DFT results

orthorhombic Cu2PtS6 (Pnnm)
functional: r²SCAN
magnetic moment per formula unit: 0.00 μB

orthorhombic NiPt3O6 (Pbam)
functional: r2SCAN+U
total spin moment: 0.00 μB per formula unit

tetragonal CrRh4 (I4/m)
functional: BLYP
magnetic moment: 1.66 μB/formula unit

orthorhombic Y7Fe2Se2 (Imm2)
functional: r²SCAN
magnetic moment per formula unit: 0.00 μB

orthorhombic RbAuTe (Pnma)
functional: r2SCAN+rVV10
net magnetic moment: 0.00 μB per formula unit

triclinic C14H26NiO6 (P-1)
functional: HISS
total spin moment: 2.00 μB per formula unit

monoclinic CrHfTe4 (P2/m)
functional: r2SCAN+rVV10
remark: the magnetic order is undecided
magnetic moment: 2.6 μB/formula unit

cubic LuPt2Cd (Fm-3m)
functional: r²SCAN
net magnetic moment: 0.00 μB/formula unit

tetragonal NbVF6 (I4/mmm)
functional: r2SCAN+U
total spin moment: 0.00 μB/formula unit

monoclinic ZnSb4O9 (P2/c)
functional: HSE06
magnetic moment: 0.00 μB per formula unit

orthorhombic Ho2GeSi (Amm2)
functional: r²SCAN
remark: 4f moments left out
magnetic moment: 0.00 μB per formula unit

tetragonal RuNiCu (P4mm)
functional: PBEsol
total magnetic moment: 0.20 μB/formula unit

tetragonal UCuPO (P4/nmm)
functional: r²SCAN
total magnetic moment: 0.00 μB/formula unit

hexagonal MgHf12PbGe4C6 (P-6)
functional: r²SCAN
net moment per formula unit: 0.00 μB

tetragonal RuVO5 (P4/n)
functional: r2SCAN+rVV10
total magnetic moment per formula unit: 0.00 μB

orthorhombic BaNi2Ge (Cmcm)
functional: r²SCAN
magnetic moment: 0.00 μB/formula unit